TiGeN2O in Cc by CAM-B3LYP+SOC => minimum optical phonon frequency ω_min at the Γ point (imaginary modes negative) 139.2 cm-1
Ta2Si in P-3m1, #164 by rVV10 => minimum optical phonon frequency ω_min at the Γ point (imaginary modes negative) 111.6 cm-1
K2ThPbSeS3 in Pm by PET-OMat-S (machine-learned potential) => minimum optical phonon frequency ω_min at the Γ point (imaginary modes negative) 42.13 cm-1
RuPt3Ni2 in P3m1, on the lattice of RuCo3Ni2 by GGA-PBEsol => minimum optical phonon frequency ω_min at the Γ point (imaginary modes negative) 62.53 cm-1
RuRhPtAl3 in Amm2, #38, -1.5% biaxial strain parallel to (001) by PET-OMAD-S (machine-learned potential) => minimum optical phonon frequency ω_min at the Γ point (imaginary modes negative) 114.3 cm-1
LiCuGa2Se4 in I-42m, #121, uniaxial strain ∥ [100]: +0.5% by GGA-PBEsol => minimum optical phonon frequency ω_min at the Γ point (imaginary modes negative) 66.22 cm-1
CaPdGa6 in P4/mmm, #123 by HSE => minimum optical phonon frequency ω_min at the Γ point (imaginary modes negative) 49.05 cm-1
Sc3InO in Pm-3m, #221 by GGA-PBEsol => minimum optical phonon frequency ω_min at the Γ point (imaginary modes negative) 153.2 cm-1
Sc6YInO12 in R-3, #148, using the Sc6YGaO12 cell parameters by r²SCAN => minimum optical phonon frequency ω_min at the Γ point (imaginary modes negative) 107.5 cm-1
Sn3Se4Te2 in P-3m1, +0.8% uniaxial strain along [11-20] by rVV10 (remark: doubtful: it relaxed to a cell whose proportions differ from the given one's by over 8%) => minimum optical phonon frequency ω_min at the Γ point (imaginary modes negative) 19.75 cm-1
K2TiH6 in P-62m, #189 by PET-OMat-S+D3(BJ) (machine-learned potential) => minimum optical phonon frequency ω_min at the Γ point (imaginary modes negative) 113.7 cm-1
SnCdSeTe in Pm, #6, using the SnGeSeTe cell parameters by r²SCAN => minimum optical phonon frequency ω_min at the Γ point (imaginary modes negative) 37.17 cm-1
Mg6ZrO8 in Fm-3m, #225 by GGA-PBEsol => minimum optical phonon frequency ω_min at the Γ point (imaginary modes negative) 158.8 cm-1, mean clamped-ion dielectric constant 3.395, orientationally averaged refractive index in the long-wavelength limit 1.843, linear birefringence (e-ray index minus o-ray index) 0.000
NbVN in P4/nmm by HSE => minimum optical phonon frequency ω_min at the Γ point (imaginary modes negative) 142.5 cm-1
Cu3Au-type HfIr3, shear strain of +2.25% between the [001] and [110] directions by PET-OMat-S (machine-learned potential) => minimum optical phonon frequency ω_min at the Γ point (imaginary modes negative) 117.3 cm-1
SrYIn4 in I-4m2 by GGA-PBEsol => minimum optical phonon frequency ω_min at the Γ point (imaginary modes negative) -45.22 cm-1
ZrN in P-62m, #189 by DFT-LDA => minimum optical phonon frequency ω_min at the Γ point (imaginary modes negative) 151.6 cm-1
V3Cu2 in I4/mmm, #139, pressurized to 4 GPa by GGA-PBEsol => minimum optical phonon frequency ω_min at the Γ point (imaginary modes negative) 155.9 cm-1
CsNaHgS2 in I-4m2 by r²SCAN => minimum optical phonon frequency ω_min at the Γ point (imaginary modes negative) 41.12 cm-1
Ca4CoCuAg2N2 in I4/mmm, #139 by SevenNet-l3i5 (machine-learned potential) => minimum optical phonon frequency ω_min at the Γ point (imaginary modes negative) 38.45 cm-1
ZnHgS2 in P3m1 by SevenNet-l3i5+D3(BJ) (machine-learned potential) => minimum optical phonon frequency ω_min at the Γ point (imaginary modes negative) 21.15 cm-1
Au4Ge in I4/m, #87 by GGA-PBEsol => minimum optical phonon frequency ω_min at the Γ point (imaginary modes negative) 55.99 cm-1
BaSi2 in P6/mmm, #191, -2% biaxial strain parallel to (11-20) by HSE => minimum optical phonon frequency ω_min at the Γ point (imaginary modes negative) -90.19 cm-1
Nb3TiC4 in Cmmm, #65 by HSE => minimum optical phonon frequency ω_min at the Γ point (imaginary modes negative) 142.0 cm-1